DFT results

Q: What does HSE06 give for Sc3Rh2Pt in P4/mmm (remark: doubtful: it includes the strain energy of another functional's geometry)?
A: The energy of formation is -1.3 eV/atom.

Task: estimate the r2SCAN+U result for Cu2VO3(AsO4) in Cm.
Answer: energy of formation -1.5 eV/atom

Q: What does AM05 give for ordered ScNbSn0.75Ge0.25 in I4mm (remark: doubtful: it includes the strain energy of another functional's geometry)?
A: The energy of formation is -0.5 eV/atom.

Task: estimate the TPSS result for PtCu6Rh in P-6m2 (remark: doubtful: it includes the strain energy of another functional's geometry).
Answer: energy of formation 0.0 eV/atom

Task: estimate the r²SCAN result for MnGe2SeTe2 in Immm (remark: not the ground state).
Answer: energy of formation -0.2 eV/atom

Q: What does PET-OMat-S (machine-learned potential) give for ordered Mg0.5Hg0.5S in I-42d?
A: The energy of formation is -0.8 eV/atom.

Task: estimate the BLYP result for Al2Cu2PtIr in Fmm2 (remark: doubtful: it includes the strain energy of another functional's geometry).
Answer: energy of formation -0.2 eV/atom

Q: What does r²SCAN give for CuSr2O4 in I4/mmm?
A: The energy of formation is -2.0 eV/atom.

Q: What does SCAN give for Mg3Sc4Al in P4/mmm (remark: doubtful: it includes the strain energy of another functional's geometry)?
A: The energy of formation is -0.2 eV/atom.

Q: What does r²SCAN give for ordered AuSn0.5Ge0.5 in Pmmn?
A: The energy of formation is 0.0 eV/atom.

Task: estimate the r2SCAN+U result for lithium manganese sulfate in P21/c.
Answer: energy of formation -2.0 eV/atom

Task: estimate the r²SCAN result for ordered Mg1.5Zn4.5Pd in Immm.
Answer: energy of formation -0.2 eV/atom